DFT results

## Sc₈Ge₃SbTe₄ (R3̄m)
r2SCAN meta-GGA results
Fermi-level density of states: 0.20 per eV per atom

## (1 0 0)-oriented SrFe₂NAs surface (Cmcm), d_slab = 7.7 Å
DFT (PBEsol) results
near-Fermi-level density of states (DOS, window half-width ≈ 0.2 eV): 0.859 states/eV per atom
electron spin polarization in an energy window around EF: -35.81 %
maximum local spin moment: 1.179 Bohr magnetons

## Sr2LaUS6 (P21/c)
r2SCAN+rVV10 results
CBM effective mass: 7.10 m₀

## Ba₅Sb₂OSe (P4/mmm)
r2SCAN with spin–orbit coupling results
remark: The undoped crystal's own electrons and holes change the coefficient by 10 μV/K or more up to 10¹⁸ per cm³ at 900 K, and the second set's often at heavier doping and lower temperature too. Those values hang on the gap, and on giving electrons and holes the same relaxation time. r2SCAN usually makes a gap too narrow
intrinsic thermopower at 600 K: -23 μV K⁻¹
intrinsic thermopower at 900 K: -34 μV K⁻¹